formula & symmetry & method & remark & result \\
\hline
CsCl-type RbI & Pm$\bar{3}$m, #221 & DFT-PBEsol & - & unit cell volume (Z = 1) 82.43 Å³ \\
Pb$_3$SSe$_2$ & Immm, #71 & DFT-r2SCAN & - & unit cell volume 342.3 Å³; number of formula units Z 2 \\
In$_4$P$_3$As & Amm2, #38 & GFN1-xTB (tight binding) & - & unit cell volume 430.6 Å³; number of formula units Z 2 \\
MgPd5In2 & I4/mmm & PET-MAD-S 1.6 (machine-learned potential) & - & unit cell volume 262.9 Å³; number of formula units Z 2 \\
LaNi$_3$Zn$_2$ & Cmmm, #65 & MACE-MPA-0 (machine-learned potential) & - & unit cell volume (12 atoms) 187.4 Å³ \\
AgPt & P4/nmm & DFT-r2SCAN & - & unit cell volume (Z = 2) 64.49 Å³ \\
SnIrF$_6$ & R$\bar{3}$, #148 & DFT-HSE06 & doubtful: it relaxed to a cell whose proportions differ from the given one's by over 8% & unit cell volume (hexagonal axes) 378.3 Å³; number of formula units Z 3 \\
Ba$_5$Au$_2$N$_2$ & C2/m, #12 & r²SCAN+rVV10 & - & unit cell volume (18 atoms) 603.9 Å³; volume per atom 33.55 Å³ \\
GaAlBN$_3$ & P3m1, #156 & rev-vdW-DF2 & - & unit cell volume (Z = 2) 109.8 Å³; volume per atom 9.148 Å³ \\
Zr$_2$ZnIn & Pmmm, #47 & GAM & - & unit cell volume 83.30 Å³; number of formula units Z 1 \\
ScInSb$_2$ & P2/m, #10 & r²SCAN+rVV10 & - & unit cell volume (8 atoms) 232.5 Å³ \\
BaZnO2 & P3121 & DFT-HSE06 & - & unit cell volume (12 atoms) 201.8 Å³; volume per atom 16.82 Å³ \\
PbSi$_2$N$_4$ & Cc, #9 & revPBE+D3(BJ) & - & unit cell volume (28 atoms) 328.6 Å³ \\
TiPd$_2$ & I4/mmm, #139 & DFT-PBEsol & - & unit cell volume 89.46 Å³; number of formula units Z 2 \\
SrMnSb2 & P4/nmm & SCAN+rVV10 & - & unit cell volume 220.7 Å³; number of formula units Z 2 \\
PbSi4C5 & R3m & PET-OMat-S+D3(BJ) (machine-learned potential) & - & unit cell volume (hexagonal axes, Z = 3) 349.4 Å³; volume per atom 11.65 Å³ \\
NbW$_2$ & P2$_1$/m, #11 & r²SCAN+rVV10 & - & unit cell volume 98.28 Å³; number of formula units Z 2; volume per atom 16.38 Å³ \\
CsKGe$_2$I$_6$ & R3m, #160 & DFT-PBEsol & - & unit cell volume (hexagonal axes) 1213 Å³; number of formula units Z 3; volume per atom 40.42 Å³ \\
Ba2Ni2As2N & C2/m & DFT-r2SCAN & - & unit cell volume 294.7 Å³; number of formula units Z 2 \\
Ni$_5$RuPt$_5$Cu & Pmmm, #47 & DFT-r2SCAN & - & unit cell volume (Z = 1) 157.3 Å³ \\
AgSn & R-3m & DFT (LDA) & - & unit cell volume (hexagonal axes, Z = 3) 123.6 Å³ \\
AgInS$_2$ & R$\bar{3}$m, #166 & PET-OMat-S (machine-learned potential) & - & unit cell volume (hexagonal axes, Z = 3) 243.8 Å³ \\
Au1 Cd8 Te32 Zn23 & P-42m, #111 & r²SCAN+rVV10 & - & unit cell volume 1900 Å³; number of formula units Z 1; volume per atom 29.69 Å³ \\
RuSn$_2$ & I4/mcm, #140 & BLYP & - & unit cell volume 262.4 Å³; number of formula units Z 4; volume per atom 21.86 Å³ \\
VCl$_3$ & R$\bar{3}$, #148 & PBE0 & - & unit cell volume (hexagonal axes) 661.2 Å³; number of formula units Z 6; volume per atom 27.55 Å³ \\
YTe$_3$ & Cmcm, #63 & HSE06+D3 & - & unit cell volume (Z = 4) 445.0 Å³ \\
Pt$_2$AgIn$_4$ & R$\bar{3}$m, #166 & BEEF-vdW & - & unit cell volume (hexagonal axes) 495.0 Å³; number of formula units Z 3; volume per atom 23.57 Å³ \\
ZnSnSb$_2$ & I$\bar{4}$2d, #122 & DFT-r2SCAN & - & unit cell volume (Z = 4) 504.5 Å³ \\
ScTi$_4$N$_5$ & C2/m, #12 & DFT-r2SCAN & - & unit cell volume (20 atoms) 196.0 Å³ \\
Zr$_2$SnP & P6$_3$/mmc, #194 & DFT-PBEsol & - & unit cell volume 164.4 Å³; number of atoms in the cell 8 \\
Mo2S3Te & P2/m & r²SCAN+D3(BJ) & - & unit cell volume 236.5 Å³; number of atoms in the cell 12 \\
VO$_2$F·H$_2$O & P1, #1 & r²SCAN+rVV10 & - & unit cell volume (Z = 1) 70.07 Å³ \\